Calculations on Sb2Te2S (C2/m) with MACE-MPA-0+D3(BJ) (machine-learned potential) yield a unit cell volume (10 atoms) of 291.9 Å³.

With DFT (r2SCAN), we obtain for Fe2CuTlSe2S2 (P2) a cell volume V (Z = 1) of 199.8 Å³.

With PET-OMat-S (machine-learned potential), we obtain for ilmenite-type manganese metagermanate a unit-cell volume (hexagonal axes) of 328.2 Å³, a number of formula units Z of 6 and a volume per atom of 10.94 Å³.

Calculations on In2BaTe2S2 (Cccm) with r²SCAN+rVV10 yield a volume of the unit cell of 935.5 Å³ and a number of atoms in the cell of 28.

With DFT (PBEsol), we obtain for Li2SiO3 (Cmc21) a volume of the unit cell of 235.4 Å³, a number of atoms in the cell of 24 and a volume per atom of 9.810 Å³.

Calculations on V3Al (Fm-3m) with DFT (r2SCAN) yield a volume of the unit cell (16 atoms) of 227.4 Å³ and a volume per atom of 14.21 Å³.

Calculations on FeSb2O6 (P-31m) with PET-OMat-S (machine-learned potential) yield a conventional cell volume (9 atoms) of 111.8 Å³ and a volume per atom of 12.43 Å³.

With PBE+U, we obtain for LiBiVO4 (Imma) a unit-cell volume of 395.4 Å³ and a number of atoms in the cell of 28.

With DFT (PBEsol), we obtain for NbSi2CGe2 (P3m1) a cell volume of 92.47 Å³, a number of formula units Z of 1 and a volume per atom of 15.41 Å³.

With rigid-ion Morse (force field), we obtain for SnSiGe2O8 (P-1) a conventional cell volume of 116.7 Å³ and a number of formula units Z of 1.

Calculations on Au2ScMgSi2 (P-6m2) with DFT (r2SCAN) yield a unit cell volume of 104.9 Å³, a number of atoms in the cell of 6 and a volume per atom of 17.48 Å³.

Calculations on Ru5Ge2Si3 (P4/mmm) with DFT (r2SCAN) yield a unit cell volume of 128.8 Å³, a number of formula units Z of 1 and a volume per atom of 12.88 Å³.

With DFT (r2SCAN), we obtain for Al2Ti2N (R-3m) a unit-cell volume (hexagonal axes, 15 atoms) of 215.5 Å³.

With r²SCAN+D3(BJ)-ATM, we obtain for TiAl (titanium monoaluminide) (R-3m) a unit cell volume (hexagonal axes, 12 atoms) of 199.2 Å³ and a volume per atom of 16.60 Å³.

Calculations on In (indium metal) (Im-3m) with hybrid DFT (HSE06) yield a conventional cell volume (2 atoms) of 54.10 Å³.

Calculations on Bi3Ce2Li6As (Cm) with DFT (PBEsol) yield a volume of the unit cell of 518.2 Å³ and a number of atoms in the cell of 24.